compound	symmetry	theory	result
PtSn₄ crystal	-	r2SCAN	relative volume change upon formation from the pure elements -4.62 %; ΔfH -155.0 kJ/mol; energy above the convex hull of competing phases -3.75 kJ/mol; Young's modulus E 93.9 GPa; bulk modulus 70 GPa; modulus of rigidity 37 GPa
intermetallic Y₃Pd₃Ga	C2/m	r2SCAN	energy above the convex hull 46 meV per atom; cohesive energy 4.81 eV atom⁻¹; total DOS at the Fermi energy 0.66 per eV per atom; bare linear specific-heat coefficient γb 10.85 mJ/(mol K²); theoretical density 7.27 g cm⁻³
lithium rhodate(IV) (Li₂RhO₃)	Immm	PBEsol+DMFT	coefficient of the T-linear term in the electronic heat capacity 11.238 mJ/(mol K²)
BaPtGe₂ (barium platinum germanide)	Cmcm	r2SCAN	energy above the convex hull 54 meV per atom; cohesive energy 4.62 eV atom⁻¹; total DOS at the Fermi energy 0.34 per eV per atom; bare linear specific-heat coefficient γb 3.16 mJ/(mol K²); theoretical density 8.45 g cm⁻³; spin-orbit-corrected formation energy per atom -0.742 eV atom⁻¹
TiFeIrZn	I-4m2	r2SCAN	energy above the convex hull 121 meV per atom; cohesive energy 4.90 eV atom⁻¹; total DOS at the Fermi energy 0.36 per eV per atom; bare linear specific-heat coefficient γb 3.44 mJ/(mol K²); theoretical density 10.89 g cm⁻³; spin-orbit-corrected formation energy per atom -0.405 eV atom⁻¹
intermetallic La₃Ru₂Zn	P4/mmm	r2SCAN	energy above the convex hull 182 meV per atom; cohesive energy 4.50 eV atom⁻¹; total DOS at the Fermi energy 0.78 per eV per atom; bare linear specific-heat coefficient γb 11.04 mJ/(mol K²); theoretical density 7.94 g cm⁻³
V4GeC2P	P-6m2	r2SCAN	energy above the convex hull 7 meV per atom; cohesive energy 5.81 eV atom⁻¹; total DOS at the Fermi energy 0.67 per eV per atom; bare linear specific-heat coefficient γb 12.56 mJ/(mol K²); theoretical density 6.04 g cm⁻³
MnZr2N3	Immm	r2SCAN	energy above the convex hull 70 meV per atom; cohesive energy 6.28 eV atom⁻¹; total DOS at the Fermi energy 0.28 per eV per atom; bare linear specific-heat coefficient γb 3.90 mJ/(mol K²); theoretical density 6.98 g cm⁻³